Calculated properties

Formula; Space group; System; Theory; Remark; Result
Ba3 Mg2 O12 Sr1 Te2; R3m; -; r²SCAN; -; "powder d 0.18 pm/V; largest d with pump and harmonic polarised alike 0.26 pm/V; Miller ratio 0.009 pm/V"
Ga1 N4 Sb3; P3m1; -; r²SCAN; without LO-TO splitting; highest zone-center phonon frequency 674 cm⁻¹
monoclinic GaTe; C2/m; neutral V_Ga center; r2SCAN+rVV10; -; change of the net moment by a vacancy 0.00 μB
Ni6Cu5Ge; Immm; -; r²SCAN; -; "interband ε2 (3 eV) 11; interband ε2 (5 eV) 6.2"
Co5 Ga1 Mn6; Cmmm; -; r2SCAN+DMFT at 600 K with a fixed double counting; -; "magnetic ions' share of the states at the poorer edge of the gap by DMFT, taken as 0 if there is no gap or a wide band sets it 0.00 %; mean lasting moment of the Mn atoms by DMFT 3.21 μB"
Cr1 Ga1 Pt1; Cm; -; r²SCAN; -; "resistivity times mean free path along worst axis 23.4 ×10⁻¹⁶ Ω m²; spin polarisation of current -11 %"
ordered Cd0.5Zn0.5Se; Pmn21; Se_Zn center, in the growth that favours it most; r2SCAN+rVV10 with HSE06 band edges; -; "formation energy with Fermi level at valence band top (charge +2) 1.08 eV; formation energy with Fermi level at valence band top (charge +1) 1.08 eV; formation energy with Fermi level at valence band top (charge 0) 1.39 eV; formation energy with Fermi level at valence band top (charge -1) 2.96 eV; formation energy with Fermi level at valence band top (charge -2) 4.10 eV"
InSbTe2; R3m; -; r2SCAN+rVV10; -; "mean Bader charge (In) 0.50 e; mean Bader charge (Sb) 0.60 e; mean Bader charge (Te) -0.55 e"
Bi1 Te2 Y3; Immm; -; r2SCAN+rVV10; -; "band centre from the Fermi level (filled shells, Te 5s) -12.95 eV; electrons per atom (filled shells, Te 5p) 4.5; band centre from the Fermi level (filled shells, Te 5p) -4.67 eV"
H2 I3 Ti1; P63/mmc; -; r2SCAN+U+rVV10; -; "largest spin moment within a sphere 0.90 μB; best other order less best altermagnet -0.7 meV per magnetic atom"
C1 Ge6 Sc10(10-10) surface; P-31m; terminated by 2 Ge over 2 Sc; r²SCAN; -; outer atoms move out from slab middle (Ge) -0.04 Å
B5 Nd1 Ni1 O10(010) surface; P21/c; terminated by a half-occupied layer of O over 2 B (out of NiB2O2), O, BO (out of BO2), O (out of BO2), NiO2 (out of NiB2O2), O, a half-occupied layer of O, NdB2, O, O, O, O, NdB2, 2 O, O, NiB2O2, O, BO2 and BO2; r2SCAN+U; 4f moments left out; moment within spheres of topmost atoms (Ni) 1.66 μB
La2 S5 Sn1 Zn1; Cmc21; -; HSE06 with spin–orbit coupling; -; "undoped conductivity over relaxation time (a, 600 K) 0.00018 ×10¹⁸ per Ω m s; undoped conductivity over relaxation time (a, 900 K) 0.011 ×10¹⁸ per Ω m s; undoped conductivity over relaxation time (b, 600 K) 0.00010 ×10¹⁸ per Ω m s; undoped conductivity over relaxation time (b, 900 K) 0.0059 ×10¹⁸ per Ω m s; undoped conductivity over relaxation time (c, 600 K) 0.00014 ×10¹⁸ per Ω m s; undoped conductivity over relaxation time (c, 900 K) 0.0091 ×10¹⁸ per Ω m s"
B1 Ga2 O6 Y1; C2/c; electrons as charge carriers; HSE06 with spin–orbit coupling; -; "Seebeck coefficient at 600 K (doping 1e+18 per cm³) -486 μV/K; Seebeck coefficient at 600 K (doping 1e+19 per cm³) -291 μV/K; Seebeck coefficient at 600 K (doping 1e+20 per cm³) -119 μV/K"
Al1 Ca1 La2; P4/mmm; -; r²SCAN; -; "log moment slope with log volume 1.19; hydrostatic bulk modulus 27.2 GPa"
Ba1 F5 In1; P212121; -; r²SCAN; -; calculated band gap 5.15 eV
RbKAgP; P21/m; -; r2SCAN+rVV10; -; mean electron effective mass 0.40 electron masses
Ga1 Sr6 Zn1; Cmmm; -; GGA-PBEsol; -; formation energy -0.13 eV per atom
CeGdSe4S2; Amm2; -; r2SCAN+rVV10; -; "states at the Fermi level per eV per atom of its element (Ce 5d) 0.056; states at the Fermi level per eV per atom of its element (Ce 4f) 1.75; states at the Fermi level per eV per atom of its element (Gd 5d) 0.020; states at the Fermi level per eV per atom of its element (Gd 4f) 0.009; states at the Fermi level per eV per atom of its element (Se 4p) 0.24; states at the Fermi level per eV per atom of its element (S 3p) 0.021"
Al4 O7 Sr1(100) surface; C2/c; terminated by a half-occupied layer of SrO over AlO2, from the bulk band edges; r²SCAN; -; surface electron affinity 0.94 eV
Cu2 Hg1 S1 Sn1 Te3; Cm; at 300 K; r2SCAN+rVV10; -; "frequency below which heat is carried (50%) 21 cm-1; frequency below which heat is carried (90%) 67 cm-1"
Bi1 P1 Sc2(11-20) surface; R-3m; 5.7 Å film; r2SCAN+SOC; -; work function 4.08 eV
ordered GaSb0.25As0.75; P-43m; electrons as charge carriers; r2SCAN with spin–orbit coupling; The undoped crystal's own electrons and holes change the coefficient by 10 μV/K or more up to 10¹⁸ per cm³ at 900 K, and the second set's often at heavier doping and lower temperature too. Those values hang on the gap, and on giving electrons and holes the same relaxation time. r2SCAN usually makes a gap too narrow. HSE06 gives these bands a gap of 0.69 eV; "highest power factor over relaxation time (300 K) 3.7 ×10¹⁰ W/(m K² s); highest power factor over relaxation time (600 K) 14 ×10¹⁰ W/(m K² s); highest power factor over relaxation time (900 K) 31 ×10¹⁰ W/(m K² s)"
O6 Sr2 Ta1 Y1; P21/c; Ni_Ta center, in the growth that favours it most; r2SCAN with HSE06 band edges; further charges may be stable; "formation energy with Fermi level at valence band top (charge +1) 1.16 eV; formation energy with Fermi level at valence band top (charge 0) 2.00 eV; formation energy with Fermi level at valence band top (charge -1) 3.17 eV; formation energy with Fermi level at valence band top (charge -2) 6.13 eV; formation energy with Fermi level at valence band top (charge -3) 9.32 eV"